formula & symmetry & method & cell volume V (6 atoms) [Å³] \\
\hline
ScCuSi & P63/mmc & DFT (PBEsol) & 92.56 \\